DFT results

[DFT (LDA)] CrRh2 [P63/mmc]: conventional cell volume = 75.21 Å³, number of formula units Z = 2
[DFT-PBEsol] orthorhombic Co1 Ge2 Pd3 [Amm2]: conventional cell volume = 172.7 Å³, number of formula units Z = 2